Simulation summary

At the r2SCAN+rVV10+SOC level, Ba2MgInZn2Ga4 in No. 21 shows a unit cell volume of 466.1 Å³ and a number of atoms in the cell of 20.

At the LDA level, Ba2Ir2RhAuB4 in C222 shows a unit cell volume (Z = 2) of 338.5 Å³.

According to HSE, MgBi2O6 in P42/mnm has a conventional cell volume of 225.9 Å³, a number of atoms in the cell of 18 and a volume per atom of 12.55 Å³.

According to r²SCAN, FeTh2N4 in I4/mmm has a volume of the conventional unit cell (Z = 2) of 198.4 Å³.

At the LDA level, Mg3Y2As4 in No. 215 shows a unit cell volume of 250.9 Å³ and a number of formula units Z of 1.

According to r²SCAN, Pb2TeS in R-3m has a cell volume V (hexagonal axes) of 366.3 Å³ and a number of formula units Z of 3.

At the SevenNet-0 (machine-learned potential) level, MnTe in Fm-3m (remark: not the ground state) shows a volume of the conventional unit cell of 191.2 Å³ and a number of formula units Z of 4.

At the r2SCAN+SOC level, YPdAuAg in No. 119 shows a volume of the unit cell (Z = 2) of 149.9 Å³ and a volume per atom of 18.74 Å³.

At the r²SCAN level, TlCu4Se3 in No. 123 shows a unit-cell volume of 155.3 Å³ and a number of formula units Z of 1.

According to PET-OMat-S (machine-learned potential), BaHfP2 in No. 166 has a cell volume V (hexagonal axes, 12 atoms) of 296.8 Å³ and a volume per atom of 24.73 Å³.

According to HISS, Sc3HfZr2Ir6 in No. 12 has a volume of the unit cell of 407.1 Å³ and a number of atoms in the cell of 24.

At the r²SCAN level, FeCoPt2 in No. 123 shows a unit cell volume of 54.52 Å³ and a number of formula units Z of 1.